Computed values

Ca4BiAsO in I4mm, electrons; r²SCAN + SOC; Seebeck coefficient at 300 K (doping 1e+18 per cm³): -361 μV/K; Seebeck coefficient at 300 K (doping 1e+19 per cm³): -176 μV/K; Seebeck coefficient at 300 K (doping 1e+20 per cm³): -58 μV/K
Ti2Sc2O7 in C2/m, No. 12, hole transport; HSE06 + SOC; Seebeck coefficient at 300 K (doping 1e+18 per cm³): 693 μV/K; Seebeck coefficient at 300 K (doping 1e+19 per cm³): 495 μV/K; Seebeck coefficient at 300 K (doping 1e+20 per cm³): 301 μV/K; Seebeck coefficient at 300 K (doping 1e+21 per cm³): 131 μV/K